DFT results

Formula	Symmetry	Case	Functional	Surface energy σ [J/m^2]
monoclinic Ba2Zn2Al	C2/m	(010) face, thickness t = 9.9 Å	GGA-PBEsol	0.60
orthorhombic LuRhGe	Pnma	(210) face	r2SCAN+rVV10	1.82
fluorite-type cobalt disilicide	-	(100) face, top layer half a plane of Co, then 2 Si	r²SCAN	2.52
monoclinic Ba2Sn	C2/m	(310) face	r²SCAN	0.49
cubic MnFe2	Fd-3m	(210) face	r²SCAN	2.16
CoIr3	I4/mmm	(112) surface, ending in CoIr3 over CoIr3	r²SCAN	2.40
monoclinic Y2I2Cl	C2/m	(20-1) face	r2SCAN+rVV10	0.16
tetragonal SrLa2Te4	I-42d	(110) face	r²SCAN	0.54